Mn₂CoSn (F4̄3m, No. 216); GGA-PBEsol (remark: doubtful); cell volume V (Z = 4): 207.8 Å³
C₃Si₅ (R3m, No. 160); PET-OMAD-S (machine-learned potential); cell volume V (hexagonal axes, 24 atoms): 294.7 Å³; volume per atom: 12.28 Å³
cubic CsPbBr₃; LDA; cell volume V: 193.9 Å³; number of atoms in the cell: 5
BaLa₅Ir₃ (P6̄m2, No. 187); r²SCAN; cell volume V (9 atoms): 323.4 Å³
ScSi₂ (P6/mmm, No. 191); GGA-PBEsol; cell volume V (3 atoms): 49.35 Å³
Au₂HgSiSSe₃ (Cm, No. 8); PET-MAD-S 1.6 (machine-learned potential); cell volume V (Z = 2): 398.6 Å³; volume per atom: 24.91 Å³
ZnLa2 (Cmcm); HSE; cell volume V: 372.0 Å³; number of atoms in the cell: 12
SnSi₂O₆ (C222, No. 21); PET-OMAD-S (machine-learned potential); cell volume V: 291.9 Å³; number of atoms in the cell: 18
Te (Pm3̄m, No. 221); PET-MAD-S 1.6 (machine-learned potential); cell volume V: 32.46 Å³; number of atoms in the cell: 1; volume per atom: 32.46 Å³
RuNiSi₂ (P2₁, No. 4); LDA; cell volume V (8 atoms): 94.28 Å³
LuMnF₆ (I4/mmm, No. 139); r2SCAN+U; cell volume V (16 atoms): 267.8 Å³; volume per atom: 16.74 Å³
W2RuSi3 (P21); r²SCAN; cell volume V (Z = 10): 837.6 Å³
Li2Ca4HgCd (R-3m); PET-MAD-S 1.6 (machine-learned potential); cell volume V (hexagonal axes, 24 atoms): 672.4 Å³
Ta₃NbPd₈ (C2/m, No. 12); AM05; cell volume V: 365.2 Å³; number of formula units Z: 2
thortveitite (Sc₂Si₂O₇) (C2/m, No. 12); MACE-MPA-0+D3(BJ) (machine-learned potential); cell volume V (Z = 2): 256.5 Å³
Ni₂Cu₃ (C2/m, No. 12); SevenNet-l3i5 (machine-learned potential); cell volume V (Z = 2): 113.1 Å³
TaAl₂ (P6/mmm, No. 191); GGA-PBE; cell volume V (3 atoms): 49.00 Å³
Ni2Pd6Au3 (P-1); r²SCAN; cell volume V (11 atoms): 165.7 Å³
TaTiRu₂ (P4/mmm, No. 123); r²SCAN; cell volume V: 60.54 Å³; number of formula units Z: 1; volume per atom: 15.14 Å³
SrTiAsO (P63mc); r²SCAN; cell volume V (8 atoms): 172.0 Å³
YRhC (P4₂/mmc, No. 131); HSE12s; cell volume V (Z = 2): 98.61 Å³; volume per atom: 16.43 Å³
K₂Pb₂O₃ (I2₁3, No. 199); r²SCAN; cell volume V (28 atoms): 603.1 Å³; volume per atom: 21.54 Å³
MgLaZn₂Ge₂ (P3̄m1, No. 164); r²SCAN; cell volume V: 119.2 Å³; number of atoms in the cell: 6
CdZnSeS (Pmm2); PBE+D4; cell volume V (4 atoms): 95.42 Å³; volume per atom: 23.86 Å³